Task: estimate the WC result for NbNiSi (space group F-43m, no. 216).
Answer: volume of the unit cell (Z = 4) 177.7 Å³

Task: estimate the r²SCAN result for Sc2V3Ge4 (space group Pnma, no. 62).
Answer: volume of the unit cell 577.8 Å³ and number of atoms in the cell 36

Q: What does r²SCAN give for Mn2CoSi (space group F-43m, no. 216)?
A: The volume of the unit cell is 197.3 Å³ and the number of formula units Z is 4.

Task: estimate the r²SCAN result for ErTl3 (space group Pm-3m, no. 221).
Answer: volume of the unit cell 107.4 Å³ and number of atoms in the cell 4

Q: What does GGA-PBE give for In2CS (space group R3m)?
A: The volume of the unit cell (hexagonal axes) is 256.8 Å³, the number of atoms in the cell is 12 and the volume per atom is 21.40 Å³.

Q: What does r²SCAN+rVV10 give for Nb2CTeS (space group P3m1)?
A: The volume of the unit cell is 88.65 Å³, the number of atoms in the cell is 5 and the volume per atom is 17.73 Å³.

Q: What does SevenNet-l3i5 (machine-learned potential) give for Ca2TiSnO6 (space group P4/mmm)?
A: The volume of the unit cell is 125.9 Å³ and the number of formula units Z is 1.

Q: What does MS1 give for Al8NP7 (space group P-4m2)?
A: The volume of the unit cell is 304.6 Å³ and the number of formula units Z is 1.

Task: estimate the r²SCAN result for In2Al3N5 (space group P63mc, no. 186).
Answer: volume of the unit cell 248.0 Å³, number of formula units Z 2 and volume per atom 12.40 Å³

Task: estimate the PET-OMat-S (machine-learned potential) result for In2Ga2AlN5 (space group C2, no. 5).
Answer: volume of the unit cell 261.4 Å³ and number of formula units Z 2

Task: estimate the GGA-PBEsol result for SrPtGa3 (space group I4mm, no. 107).
Answer: volume of the unit cell 201.1 Å³, number of atoms in the cell 10 and volume per atom 20.11 Å³

Task: estimate the HSE result for Sr3ScInSb4 (space group Pmn21).
Answer: volume of the unit cell (Z = 2) 626.4 Å³

Q: What does r²SCAN give for CrNbO3 (space group R-3c, no. 167)?
A: The volume of the unit cell (hexagonal axes) is 348.4 Å³ and the number of atoms in the cell is 30.

Q: What does HISS give for Ti6NiAs2 (space group P-62m, no. 189)?
A: The volume of the unit cell is 136.4 Å³ and the number of formula units Z is 1.

Q: What does GGA-PBE give for hexagonal zinc monoselenide?
A: The volume of the unit cell is 94.30 Å³, the number of formula units Z is 2 and the volume per atom is 23.57 Å³.

Q: What does GGA-PBEsol give for Ti2ZnN MAX phase?
A: The volume of the unit cell is 102.0 Å³ and the number of atoms in the cell is 8.

Task: estimate the vdW-DF-C09 result for CaTiN2 (space group I-42d, no. 122).
Answer: volume of the unit cell 221.9 Å³, number of atoms in the cell 16 and volume per atom 13.87 Å³

Task: estimate the r²SCAN result for BaAu (space group Fm-3m, no. 225).
Answer: volume of the unit cell 294.5 Å³ and number of formula units Z 4

Q: What does GGA-PBEsol give for LaCu2P2 (space group P-3m1, no. 164)?
A: The volume of the unit cell is 88.98 Å³, the number of formula units Z is 1 and the volume per atom is 17.80 Å³.

Q: What does PET-OMat-S (machine-learned potential) give for La2SbSe (space group P4/mmm, no. 123)?
A: The volume of the unit cell is 127.6 Å³, the number of atoms in the cell is 4 and the volume per atom is 31.89 Å³.

Q: What does MS-PBEl give for Fe5Sn (space group P-3m1, no. 164)?
A: The volume of the unit cell (Z = 1) is 77.56 Å³ and the volume per atom is 12.93 Å³.

Q: What does r²SCAN give for RhPtZnGa (space group Pmmm)?
A: The volume of the unit cell (Z = 1) is 55.54 Å³.

Task: estimate the vdW-DF-cx result for WSiC2 (space group P-4m2, no. 115).
Answer: volume of the unit cell (8 atoms) 94.69 Å³ and volume per atom 11.84 Å³

Q: What does PET-OMat-S (machine-learned potential) give for MoTiGaC (space group P-3m1)?
A: The volume of the unit cell is 108.3 Å³ and the number of formula units Z is 2.

Task: estimate the r²SCAN result for Au2Al (space group Pnma, no. 62).
Answer: volume of the unit cell (12 atoms) 197.9 Å³

Q: What does GGA-PBEsol give for RuIrO4 (space group P-421m, no. 113)?
A: The volume of the unit cell (Z = 2) is 125.3 Å³.

Q: What does r²SCAN give for Cr2Ru (space group Fd-3m, no. 227)?
A: The volume of the unit cell is 288.3 Å³ and the number of formula units Z is 8.

Q: What does GGA-PBEsol give for ordered Cd0.5Hg0.5Se (space group P-4m2, no. 115)?
A: The volume of the unit cell (4 atoms) is 116.5 Å³.

Task: estimate the r²SCAN result for Ag2GeP2 (space group I-42d, no. 122).
Answer: volume of the unit cell (20 atoms) 384.6 Å³

Q: What does GGA-PBEsol give for Ta2In2C (space group R-3m, no. 166)?
A: The volume of the unit cell (hexagonal axes, 15 atoms) is 257.3 Å³ and the volume per atom is 17.15 Å³.

Task: estimate the r²SCAN result for CaPtGe (space group Pnma, no. 62).
Answer: volume of the unit cell 235.3 Å³, number of formula units Z 4 and volume per atom 19.61 Å³

Q: What does HSE give for BaSI (space group C2/m, no. 12)?
A: The volume of the unit cell is 449.7 Å³, the number of atoms in the cell is 12 and the volume per atom is 37.48 Å³.